Simulation summary

Formula; Space group; Method; Result
HfInS₂; P3m1, no. 156; r2SCAN+rVV10; "quadrupole coupling size (Hf) 498 MHz; highest NQR line (Hf) 107 MHz"
C₂H₅ClZn; Pbca, no. 61; r2SCAN+rVV10; "quadrupole coupling size (Cl) 14.0 MHz; highest NQR line (Cl) 7.53 MHz"
BiSn₃Rh₄La₂; P4̄m2, no. 115; r2SCAN; "quadrupole coupling size (Bi) 334 MHz; highest NQR line (Bi) 55.6 MHz"
ZrK₂As₂O₆; P3̄m1, no. 164; r2SCAN; "quadrupole coupling size (Zr) 13.5 MHz; highest NQR line (Zr) 4.06 MHz; field gradient Vzz (As) -25.8 ×10²¹ V/m²; field gradient's asymmetry (As) 0.00; quadrupole coupling size (As) 194 MHz; highest NQR line (As) 97.1 MHz"
Sn₂Ag₂Sc₂La; R3̄m, no. 166; r2SCAN; "quadrupole coupling size (Sc) 2.75 MHz; highest NQR line (Sc) 0.589 MHz; field gradient Vzz (Ag) -2.57 ×10²¹ V/m²; field gradient's asymmetry (Ag) 0.00; field gradient Vzz (Sn) -8.17 ×10²¹ V/m²; field gradient's asymmetry (Sn) 0.00"
AlGaTa₄; P4/mcc, no. 124; r2SCAN; "quadrupole coupling size (Ga) 27.9 MHz; highest NQR line (Ga) 13.9 MHz; field gradient Vzz (Al) 1.42 ×10²¹ V/m²; field gradient's asymmetry (Al) 0.00; quadrupole coupling size (Al) 5.03 MHz; highest NQR line (Al) 1.51 MHz"
monoclinic double perovskite MnSr₂TeO₆; -; r2SCAN+U; "quadrupole coupling size (Mn) 2.45 MHz; highest NQR line (Mn) 0.729 MHz; field gradient Vzz (Te) 0.47 ×10²¹ V/m²; field gradient's asymmetry (Te) 0.07"
CaHfS₃O₁₂; R3c, no. 161; r2SCAN; "quadrupole coupling size (Hf) 254 MHz; highest NQR line (Hf) 54.5 MHz; field gradient Vzz (S) -4.06 ×10²¹ V/m²; field gradient's asymmetry (S) 0.42; quadrupole coupling size (S) 6.82 MHz; highest NQR line (S) 3.51 MHz"
Sn₃Rh₂NiSc₃; P6̄2m, no. 189; r2SCAN; "quadrupole coupling size (Ni) 19.6 MHz; highest NQR line (Ni) 9.81 MHz; field gradient Vzz (Rh) 14.2 ×10²¹ V/m²; field gradient's asymmetry (Rh) 0.00; field gradient Vzz (Sn) 13.1 ×10²¹ V/m²; field gradient's asymmetry (Sn) 0.85"
CsRbAuF6; Cm; r2SCAN; "quadrupole coupling size (Rb) 2.75 MHz; highest NQR line (Rb) 1.38 MHz"
CaMg2Ir; Pnma; r2SCAN; "quadrupole coupling size (Mg) 11.6 MHz; highest NQR line (Mg) 3.21 MHz"
GaIn₂Ru₂; P4/mbm, no. 127; r2SCAN; "quadrupole coupling size (In) 291 MHz; highest NQR line (In) 44.4 MHz; field gradient Vzz (Ga) 18.1 ×10²¹ V/m²; field gradient's asymmetry (Ga) 0.00; quadrupole coupling size (Ga) 74.7 MHz; highest NQR line (Ga) 37.3 MHz"